First-principles data

formula; space group; system; theory; remark; resistivity at 300 K [μΩ cm]; measured
B2 ScRu; Pm-3m; -; PBEsol; -; 8; -
Li2 Pd1 Pt1; R3̄m; -; r2SCAN; -; 4; -
fluorite-type PtAl2; Fm-3m; +1.6% biaxial strain in the (110) plane; PBEsol; -; 7; -
Ag1 Mo3; Pm3̄m; -; r2SCAN; -; 12; -
hexagonal close-packed Na; -; -; PBEsol; -; 3; Na (bcc, Im-3m): resistivity = 4.6 μΩ cm (293 K)
Be4 Co1 Ni3; Im3̄m; -; r2SCAN; -; 4; -
Co1 Te2; P3̄m1; -; r2SCAN; -; 27; -
V; Im-3m; at 4 GPa; r2SCAN; doubtful; 31; V (Im-3m) at ambient pressure: resistivity = 19.7 μΩ cm (293 K)